r2SCAN+rVV10 predicts that Sn2Se3 (space group R-3m, No. 166) has a unit cell volume (hexagonal axes, Z = 3) of 390.0 Å³. SCAN gives SbSeI (space group Pnma, No. 62) a unit cell volume of 400.1 Å³, a number of formula units Z of 4 and a volume per atom of 33.34 Å³. DFT-PBEsol predicts that PbSr3S4 (space group P4/mmm, No. 123) has a unit cell volume (8 atoms) of 211.2 Å³. DFT-r2SCAN predicts that ordered Mg0.75Zn0.25O (space group P-6m2, No. 187) has a unit cell volume (8 atoms) of 88.35 Å³. r2SCAN+D3(BJ) predicts that ZrSSe (space group P2/m, No. 10) has a unit cell volume of 145.2 Å³, a number of formula units Z of 2 and a volume per atom of 24.21 Å³. DFT-PBEsol predicts that PdPtV6 (space group Pm-3, No. 200) has a unit cell volume (Z = 1) of 107.3 Å³ and a volume per atom of 13.41 Å³. SevenNet-l3i5 (machine-learned potential) gives GaIn2Pd2 (space group Cm, No. 8) a unit cell volume of 197.9 Å³ and a number of formula units Z of 2. HSE06+D3 predicts that WZ AlAs has a unit cell volume (Z = 2) of 88.56 Å³. SevenNet-0 (machine-learned potential) gives Mo7Ta (space group P4/mmm, No. 123) a unit cell volume of 129.5 Å³, a number of atoms in the cell of 8 and a volume per atom of 16.19 Å³. r2SCAN+rVV10+SOC gives CdZnBe2Se4 (space group I-4, No. 82) a unit cell volume of 331.7 Å³ and a number of formula units Z of 2. DFT-PBEsol predicts that IrRuBaAs2 (space group I-4m2, No. 119) has a unit cell volume of 208.7 Å³ and a number of formula units Z of 2. DFT-r2SCAN predicts that Ho2Au2In (space group P4/mbm) has a unit cell volume of 228.6 Å³ and a number of atoms in the cell of 10. PET-OMat-S (machine-learned potential) gives WLi2S3 (space group R-3c, No. 167) a unit cell volume (hexagonal axes, Z = 6) of 552.0 Å³ and a volume per atom of 15.33 Å³. r2SCAN+rVV10 gives CuSe (space group P21/c, No. 14) a unit cell volume (Z = 4) of 149.0 Å³. r2SCAN+U gives V4Cs2O9 (space group I-42d, No. 122) a unit cell volume (60 atoms) of 1010 Å³. DFT-PBE predicts that GaSc4YN6 (space group C2, No. 5) has a unit cell volume (24 atoms) of 284.1 Å³. vdW-DF2 predicts that Cd5S2Se3 (space group R3m, No. 160) has a unit cell volume (hexagonal axes) of 915.5 Å³ and a number of formula units Z of 3. DFT-r2SCAN predicts that CoY4Ge8 (space group Pmm2, No. 25) has a unit cell volume of 263.1 Å³ and a number of atoms in the cell of 13. DFT-r2SCAN gives ZnMn6Nb2Ti3 (space group P-1, No. 2) a unit cell volume (Z = 1) of 182.0 Å³ and a volume per atom of 15.17 Å³. DFT-r2SCAN predicts that PbLu2C (space group P63/mmc, No. 194) has a unit cell volume of 168.0 Å³ and a number of formula units Z of 2. DFT-HSE06 predicts that WAl2O6 (space group P-31m, No. 162) has a unit cell volume of 83.16 Å³, a number of atoms in the cell of 9 and a volume per atom of 9.240 Å³. r2SCAN+D4 gives TbGeSe3 (space group P21/c, No. 14) a unit cell volume of 461.0 Å³ and a number of formula units Z of 4. DFT-HSE06 gives Pt10RhIr (space group C2/m, No. 12) a unit cell volume of 357.7 Å³ and a number of formula units Z of 2. r2SCAN+rVV10 predicts that Al2SbAs (space group P-4m2, No. 115) has a unit cell volume of 103.3 Å³ and a number of formula units Z of 1. DFT-r2SCAN gives Th (space group Fm-3m, No. 225) a unit cell volume (4 atoms) of 128.0 Å³ and a volume per atom of 32.01 Å³. DFT-PBE predicts that PdRbCs6Te2 (space group P1, No. 1) has a unit cell volume (Z = 2) of 1226 Å³ and a volume per atom of 61.29 Å³. DFT-HSE06 gives Ag3Pd (space group I4/mmm, No. 139) a unit cell volume of 135.4 Å³, a number of formula units Z of 2 and a volume per atom of 16.92 Å³. PET-OMat-S (machine-learned potential) predicts that AlCu3Ni3Rh (space group R3m, No. 160) has a unit cell volume (hexagonal axes) of 286.5 Å³, a number of atoms in the cell of 24 and a volume per atom of 11.94 Å³. DFT-PBEsol gives Bi4GaIn3 (space group I-42m, No. 121) a unit cell volume of 580.5 Å³ and a number of formula units Z of 2. TM predicts that Mn2N (space group P63/mmc, No. 194) (remark: doubtful: the cell isn't fully relaxed) has a unit cell volume of 51.98 Å³, a number of atoms in the cell of 6 and a volume per atom of 8.663 Å³. MS0 gives In2Ga2PSbAs2 (space group Pm) a unit cell volume of 211.8 Å³ and a number of formula units Z of 1. DFT-PBE predicts that Nb2LiNaO6 (space group R3, No. 146) has a unit cell volume (hexagonal axes, 30 atoms) of 352.8 Å³ and a volume per atom of 11.76 Å³.